Simulation summary

Ba2AuP [Fm-3m] by r²SCAN with spin–orbit coupling => magnitude of the valence-band spin splitting 0.00 meV, linear spin-splitting coefficient for holes 0.00 eV Å, CB spin splitting 0.00 meV, spin-splitting parameter α of the conduction band 0.00 eV Å
Al2 Si1 Zr1 [I4/mmm, No. 139] by r²SCAN => position of the reflectivity dip 700 nm, reflectance R(λ_dip) 51 %
Ba2Pt5Ga4 [Fmmm] by r²SCAN => (ρλ)_max (worst transport axis) 51.0 ×10⁻¹⁶ Ω m²
Ca2CrNbO6 [Fm-3m] by r²SCAN with spin–orbit coupling => orbital moment of Cr for c-axis magnetisation -0.026 Bohr magnetons, orbital moment of Nb for c-axis magnetisation -0.002 Bohr magnetons, orbital moment of Cr for a-axis magnetisation -0.026 Bohr magnetons, orbital moment of Nb for a-axis magnetisation 0.000 Bohr magnetons